Calculated properties

Q: What does LDA give for SnCs2I6 double perovskite?
A: The unit cell volume is 1443 Å³ and the number of formula units Z is 4.

Q: What does r²SCAN+U give for FeNaPO4 (P21/c, monoclinic)?
A: The unit cell volume (Z = 4) is 398.4 Å³ and the volume per atom is 14.23 Å³.

Q: What does r²SCAN give for ordered Ba0.5Ca0.5I2 (Cmmm, orthorhombic)?
A: The volume of the conventional unit cell (12 atoms) is 595.3 Å³.

Q: What does GFN1-xTB (tight binding) give for Ga4As2PBi (P-42m, tetragonal)?
A: The unit cell volume (Z = 1) is 214.1 Å³ and the volume per atom is 26.76 Å³.

Q: What does r²SCAN give for LaPd2Ga (Pnma)?
A: The volume of the unit cell (16 atoms) is 317.8 Å³.

Q: What does PET-MAD-S 1.6 (machine-learned potential) give for ordered CdSe0.125Te0.875 (P-42m, tetragonal)?
A: The unit-cell volume (16 atoms) is 550.2 Å³.

Q: What does r²SCAN give for PtYGe (Pnma, orthorhombic)?
A: The unit-cell volume is 232.4 Å³ and the number of atoms in the cell is 12.

Q: What does r²SCAN+D4 give for V2PtS7 (C2/m, monoclinic)?
A: The unit-cell volume (Z = 4) is 731.6 Å³.

Q: What does PET-MAD-S 1.6 (machine-learned potential) give for Mg2Cd3STe4 (Cm)?
A: The conventional cell volume is 643.3 Å³ and the number of atoms in the cell is 20.

Task: estimate the r²SCAN result for SrAlSi (P63/mmc).
Answer: cell volume 299.3 Å³ and number of formula units Z 4

Task: estimate the r²SCAN+SOC result for Cu4Al3 (R3).
Answer: unit cell volume (hexagonal axes, 21 atoms) 268.6 Å³

Task: estimate the revPBE+D3 result for Li2SiO3 (Cmc21, orthorhombic).
Answer: unit cell volume 230.9 Å³, number of formula units Z 4 and volume per atom 9.620 Å³

Q: What does r²SCAN give for PdYGe3 (Cmmm, orthorhombic)?
A: The volume of the unit cell is 391.6 Å³ and the number of formula units Z is 4.

Task: estimate the PBEsol result for FeKCl3 (Pnma, orthorhombic).
Answer: unit cell volume (20 atoms) 445.9 Å³ and volume per atom 22.30 Å³

Q: What does r²SCAN+rVV10 give for Pb2Ca5S2I10 (P3m1, trigonal)?
A: The unit cell volume (19 atoms) is 695.0 Å³.

Q: What does PBEsol give for AlFeGe (P4/nmm, tetragonal)?
A: The unit cell volume is 83.80 Å³, the number of formula units Z is 2 and the volume per atom is 13.97 Å³.

Task: estimate the PBE result for Hf2K2O5 (Fddd, orthorhombic).
Answer: cell volume V (Z = 8) 1445 Å³

Task: estimate the HSE06 result for BiSnNa (P63mc, hexagonal).
Answer: unit cell volume 201.5 Å³ and number of atoms in the cell 6

Task: estimate the r²SCAN result for SrIrCuZn (R3m).
Answer: unit cell volume (hexagonal axes) 254.5 Å³, number of formula units Z 3 and volume per atom 21.21 Å³

Task: estimate the r²SCAN+rVV10 result for Cs2PSe5 (P-1, triclinic).
Answer: volume of the unit cell (Z = 2) 553.9 Å³ and volume per atom 34.62 Å³

Q: What does r²SCAN+U give for MnLiCsO3 (Cmcm, orthorhombic)?
A: The unit cell volume is 339.6 Å³ and the number of atoms in the cell is 24.

Task: estimate the MACE-MPA-0 (machine-learned potential) result for Ag2PtPd (P4/mmm).
Answer: volume of the unit cell 66.46 Å³, number of atoms in the cell 4 and volume per atom 16.62 Å³

Task: estimate the r²SCAN result for AlCo2Si2 (P-4c2, tetragonal).
Answer: unit cell volume 246.2 Å³ and number of formula units Z 4

Task: estimate the PBE result for ordered ScGa0.5Al0.5O3 (Cm, monoclinic).
Answer: volume of the unit cell (20 atoms) 220.7 Å³